Calculated properties

- SrY2PdO5 (#127): r2SCAN first-order pressure coefficient of the electronic gap 19.0 meV/GPa, calculated ∂Eg/∂(ln V) -2.72 eV, calculated direct band gap deformation potential ∂Eg,dir/∂ln V -3.04 eV, bulk modulus (K) 144 GPa
- stannite Cu2ZnSiTe4: r2SCAN+rVV10 first-order pressure coefficient of the electronic gap 28.4 meV/GPa, calculated ∂Eg/∂(ln V) -1.70 eV, calculated direct band gap deformation potential ∂Eg,dir/∂ln V -3.07 eV, bulk modulus (K) 59.9 GPa
- C7H9NO4S (#2): r2SCAN+rVV10 first-order pressure coefficient of the electronic gap -169 meV/GPa, calculated ∂Eg/∂(ln V) 3.13 eV, calculated direct band gap deformation potential ∂Eg,dir/∂ln V 2.86 eV, bulk modulus (K) 18.5 GPa
- CaTi4O8 (#2): r2SCAN+U first-order pressure coefficient of the electronic gap -34.7 meV/GPa, calculated ∂Eg/∂(ln V) 2.79 eV, calculated direct band gap deformation potential ∂Eg,dir/∂ln V 2.41 eV, volume scaling exponent of the magnetic moment 0.23, bulk modulus (K) 80.6 GPa
- Pr4NS3Cl3 (#186): r2SCAN (remark: 4f levels left out) first-order pressure coefficient of the electronic gap -4.7 meV/GPa, calculated ∂Eg/∂(ln V) 0.29 eV, calculated direct band gap deformation potential ∂Eg,dir/∂ln V 0.36 eV, bulk modulus (K) 61.7 GPa
- AgCoRuF6 (#163): r2SCAN+U first-order pressure coefficient of the electronic gap -20.4 meV/GPa, calculated ∂Eg/∂(ln V) 1.02 eV, calculated direct band gap deformation potential ∂Eg,dir/∂ln V 1.02 eV, volume scaling exponent of the magnetic moment 0.03, bulk modulus (K) 50.0 GPa
- Na2Cu2(P2O7)F2 (#15): r2SCAN first-order pressure coefficient of the electronic gap 5.9 meV/GPa, calculated ∂Eg/∂(ln V) -0.34 eV, calculated direct band gap deformation potential ∂Eg,dir/∂ln V -0.36 eV, volume scaling exponent of the magnetic moment -0.02, bulk modulus (K) 56.8 GPa
- LaTiSiO5 (#15): r2SCAN+U first-order pressure coefficient of the electronic gap -3.0 meV/GPa, calculated ∂Eg/∂(ln V) 0.41 eV, calculated direct band gap deformation potential ∂Eg,dir/∂ln V 0.41 eV, volume scaling exponent of the magnetic moment 0.08, bulk modulus (K) 138 GPa
- Sr6SnO8 (Fm-3m): r2SCAN first-order pressure coefficient of the electronic gap 39.8 meV/GPa, calculated ∂Eg/∂(ln V) -3.68 eV, calculated direct band gap deformation potential ∂Eg,dir/∂ln V -3.41 eV, bulk modulus (K) 92.4 GPa
- ZnBeTe2 (#31): r2SCAN+rVV10 first-order pressure coefficient of the electronic gap -36.8 meV/GPa, calculated ∂Eg/∂(ln V) 2.05 eV, calculated direct band gap deformation potential ∂Eg,dir/∂ln V -0.26 eV, bulk modulus (K) 55.8 GPa
- Rb2PdC2 (#164): r2SCAN first-order pressure coefficient of the electronic gap 42.0 meV/GPa, calculated ∂Eg/∂(ln V) -1.10 eV, calculated direct band gap deformation potential ∂Eg,dir/∂ln V -1.10 eV, bulk modulus (K) 26.2 GPa
- C5H8O5Zn (P21/c): r2SCAN+rVV10 first-order pressure coefficient of the electronic gap -31.2 meV/GPa, calculated ∂Eg/∂(ln V) 0.72 eV, bulk modulus (K) 23.2 GPa
- benavidesite (Pb4MnSb6S14): r2SCAN first-order pressure coefficient of the electronic gap -109 meV/GPa, calculated ∂Eg/∂(ln V) 3.05 eV, calculated direct band gap deformation potential ∂Eg,dir/∂ln V 3.06 eV, volume scaling exponent of the magnetic moment 0.09, bulk modulus (K) 28.1 GPa
- orthorhombic lanthanum indium oxide: r2SCAN first-order pressure coefficient of the electronic gap 45.9 meV/GPa, calculated ∂Eg/∂(ln V) -7.28 eV, calculated direct band gap deformation potential ∂Eg,dir/∂ln V -7.28 eV, bulk modulus (K) 159 GPa
- BaAuScS3 (#11): r2SCAN first-order pressure coefficient of the electronic gap -13.5 meV/GPa, calculated ∂Eg/∂(ln V) 0.77 eV, calculated direct band gap deformation potential ∂Eg,dir/∂ln V 0.77 eV, bulk modulus (K) 57.0 GPa
- CaMgSnF6 (P312): r2SCAN first-order pressure coefficient of the electronic gap -109 meV/GPa, calculated ∂Eg/∂(ln V) 6.49 eV, calculated direct band gap deformation potential ∂Eg,dir/∂ln V 6.15 eV, bulk modulus (K) 59.7 GPa